Calculated properties

crystal & space group & theory & result \\
\hline
La₄Se₃SO₄ & #8 & DFT (PBEsol) & unit cell volume (24 atoms) 477.8 Å³; volume per atom 19.91 Å³ \\
LiCa₃Sn₂ & #26 & DFT (PBE) & volume of the unit cell 348.7 Å³; number of formula units Z 2 \\
CaTiV₂O₈ & #119 & PET-MAD-S 1.6 (machine-learned potential) & unit cell volume (Z = 2) 284.1 Å³; volume per atom 11.84 Å³ \\
Li₆MgTiN₄ & #215 & r2SCAN meta-GGA & volume of the unit cell (Z = 1) 112.6 Å³; volume per atom 9.380 Å³ \\
Rb₂K₂Hg₂O & #12 & r2SCAN meta-GGA & cell volume 498.1 Å³; number of atoms in the cell 14; volume per atom 35.58 Å³ \\
Rh₄Sb₃AsSe₄ & #146 & r²SCAN+SOC & cell volume (hexagonal axes) 703.5 Å³; number of formula units Z 3 \\
Sc₃PtCu₂ & #123 & r2SCAN meta-GGA & unit cell volume 103.3 Å³; number of atoms in the cell 6 \\
Ca₃NiSn₃ & #12 & r2SCAN meta-GGA & cell volume (28 atoms) 732.8 Å³ \\